{"formula": "cubic Ge5Sn18", "sg": "I-43m, No. 217", "xc": "r2SCAN meta-GGA", "net magnetic moment [μB/formula unit]": 0.00}
{"formula": "monoclinic As3Mn4P", "sg": "Pm, No. 6", "xc": "HSE06 hybrid DFT", "remark": "another spin order may be lower", "net magnetic moment [μB/formula unit]": 11.29}
{"formula": "rhombohedral CMg2N2O", "sg": "R-3m, No. 166", "xc": "r2SCAN+rVV10", "net magnetic moment [μB/formula unit]": 0.00}
{"formula": "orthorhombic Sb4Sc5Te", "sg": "Immm, No. 71", "xc": "r2SCAN+rVV10", "net magnetic moment [μB/formula unit]": 0.00}
{"formula": "orthorhombic Cd3PtZn", "sg": "Cmcm, No. 63", "xc": "r2SCAN meta-GGA", "net magnetic moment [μB/formula unit]": 0.00}
{"formula": "orthorhombic F7Fe2K2Na", "sg": "Ccce, No. 68", "xc": "PBE+U", "net magnetic moment [μB/formula unit]": 0.00}
{"formula": "antifluorite lithium sulfide", "sg": "Fm-3m, No. 225", "xc": "HSE06 hybrid DFT", "net magnetic moment [μB/formula unit]": 0.00}
{"formula": "antifluorite lithium oxide", "xc": "PBE0", "net magnetic moment [μB/formula unit]": 0.00}